HSE06 + spin-orbit coupling run on K3Cu3P2 [R-3m], electrons finished: (PF/τ)_max (300 K) = 11 ×10¹⁰ W/(m K² s), (PF/τ)_max (600 K) = 38 ×10¹⁰ W/(m K² s), (PF/τ)_max (900 K) = 68 ×10¹⁰ W/(m K² s)
r2SCAN run on YBiMg2O6 [R3, #146], absolute temperature 300 K finished: κL along a = 7.8 W m-1 K-1, κ_lat (b axis) = 7.8 W m-1 K-1, LTC along the c-axis = 7.5 W m-1 K-1
r2SCAN run on Pd4Ag3 [Immm, #71], (017) surface finished: electron work function = 4.91 eV
r2SCAN run on EuPd2P2 [I4/mmm, #139] finished: resistivity × MFP, worst axis = 18.4 ×10⁻¹⁶ Ω m²
LDA run on Hf2SnO [Cc, #9] finished: density of states N(E) averaged over approximately EF ± 0.2 eV = 0.275 states/eV per atom
PET-OMat-S (machine-learned potential) run on MoV2N [C2/m] finished: min. optical phonon freq. at Γ (imag. as negative) = 190.2 1/cm
r²SCAN + spin-orbit coupling run on hexagonal antiperovskite Ba3SbN [P63/mmc, #194], electrons in the conduction band (remark: The undoped crystal's own electrons and holes change the coefficient by 10 μV/K or more up to 10¹⁸ per cm³ at 900 K, and the second set's often at heavier doping and lower temperature too. Those values hang on the gap, and on giving electrons and holes the same relaxation time. r2SCAN usually makes a gap too narrow. HSE06 gives these bands a gap of 1.30 eV) finished: Seebeck coefficient (1e+18 cm⁻³ doping, 900 K) = -606 μV/K, Seebeck coefficient (1e+19 cm⁻³ doping, 900 K) = -432 μV/K, Seebeck coefficient (1e+20 cm⁻³ doping, 900 K) = -246 μV/K, Seebeck coefficient (1e+21 cm⁻³ doping, 900 K) = -120 μV/K
r2SCAN run on Bi6TiV2O16 [C2] finished: second-order elastic constant C44 = 35.7 GPa, second-order elastic constant C55 = 41.2 GPa, second-order elastic constant C66 = 14.9 GPa, second-order elastic constant C15 = -11.9 GPa, second-order elastic constant C25 = -3.3 GPa, second-order elastic constant C35 = -7.5 GPa
r²SCAN+U+rVV10 run on RbK2MnCl6 [P21/c] finished: per-atom electron population of the occupied Cl(3p) states = 5.6, barycentre of the filled part of the Cl 3p band referenced to the valence band edge Ev = -1.77 eV
r2SCAN run on Sr6NbO8 [Fm-3m], (110) surface, ending in half a plane of Sr over 2 O finished: outward displacement of the outermost Sr atoms relative to the slab centre = -0.14 Å
r2SCAN run on TaMoPt2 [Pmm2] (remark: metallic, and in good metals electrons carry most of the heat) finished: Pugh ratio (K/G) = 1.91, vl = 5.18 km/s, transverse acoustic velocity = 2.88 km/s, average speed of sound = 3.20 km/s, Debye temperature = 382 K, lower limit of lattice thermal conductivity = 0.97 W m-1 K-1
r²SCAN+rVV10 run on YbAuBi [P63mc, #186] finished: avg. Bader charge (Yb) = 1.39 e, avg. Bader charge (Au) = -1.00 e, avg. Bader charge (Bi) = -0.39 e
r2SCAN run on LuCrO4 [I41/amd, #141], nonmagnetic calculation finished: computed energy gap = 0.00 eV
r2SCAN run on Mn17Co10SnSi8 [I4/mmm, #139] finished: maximum local magnetic moment = 3.52 μB, saturation magnetisation μ_0M_s = 0.81 T, abs((N_↑ − N_↓)/(N_↑ + N_↓)) at EF = 100 %
r²SCAN+U run on Mn5Sn(PO4)6 [P1, #1] finished: second-order elastic constant C11 = 228 GPa, second-order elastic constant C12 = 96.0 GPa, second-order elastic constant C13 = 97.1 GPa, second-order elastic constant C22 = 204 GPa, second-order elastic constant C23 = 98.3 GPa, second-order elastic constant C33 = 203 GPa
r²SCAN+rVV10 run on CeBr2F [R3m, #160] finished: saturation magnetisation μ_0M_s = 0.11 T